Computed values

According to r2SCAN, Au₂ScYSi₂ in P3m1 has a nearest-neighbour bond length d(Au–Si) of 2.51 angstrom, a nearest-neighbour bond length d(Sc–Au) of 2.84 angstrom and a nearest-neighbour bond length d(Y–Si) of 2.95 angstrom.
According to r2SCAN, Ir₄MgY₂Si₃ in P4̄m2 has a nearest-neighbour bond length d(Ir–Si) of 2.36 angstrom, a nearest-neighbour bond length d(Mg–Ir) of 2.53 angstrom and a nearest-neighbour bond length d(Y–Ir) of 3.09 angstrom.
At the r2SCAN level, ScTmGe₂O₇ in C2 shows a nearest-neighbour bond length d(Ge–O) of 1.74 angstrom, a nearest-neighbour bond length d(Sc–O) of 2.09 angstrom and a nearest-neighbour bond length d(Tm–O) of 2.18 angstrom.
According to r2SCAN, Ga₂CuCa₃ in Pnma has a nearest-neighbour bond length d(Cu–Ga) of 2.50 angstrom, a nearest-neighbour bond length d(Ca–Cu) of 2.93 angstrom and a nearest-neighbour bond length d(Ca–Ga) of 3.04 angstrom.